* ClLa [#166]: r²SCAN+rVV10 volume of the conventional unit cell (hexagonal axes) 396.2 Å³, number of atoms in the cell 12
* LiTaWO6 [R3]: r2SCAN cell volume V (hexagonal axes, 27 atoms) 340.7 Å³
* AlGaPSb [#160]: PBEsol conventional cell volume (hexagonal axes, 12 atoms) 294.7 Å³
* GeO<sub>8</sub>Zr<sub>3</sub> [#121]: LDA unit cell volume (24 atoms) 253.7 Å³